{"compound": "Ag5OF5", "space_group": "No. 12", "method": "DFT-r2SCAN", "normalized volume derivative of the magnetic moment, (V/M)(dM/dV)": -0.20, "bulk modulus of elasticity [GPa]": 64.3}
{"compound": "Ag2CrO2", "space_group": "P-3m1", "method": "DFT-r2SCAN", "lattice constant a [angstrom]": 2.942, "c lattice constant [angstrom]": 8.690, "ρ_calc [g cm⁻³]": 7.644, "average nearest-neighbor distance ⟨d_NN⟩ [angstrom]": 2.069, "shortest interatomic distance [angstrom]": 1.967}
{"compound": "Wadsley–Roth Nb9O21(PO4)", "space_group": "No. 82", "system": "N dopant on an O site (N(O)), 8g (0.05, 0.12, -0.0)", "method": "r²SCAN with HSE06 band edges", "remark": "By its imaginary polar vibration the perfect crystal would distort at 0 K, and these numbers are for the undistorted form", "FWHM at 300 K of the luminescence from electron capture by a centre of charge 0 [eV]": 0.73}
{"compound": "SnHfO3", "space_group": "No. 160", "method": "DFT-PBEsol", "volume per atom [Å3/atom]": 14.2}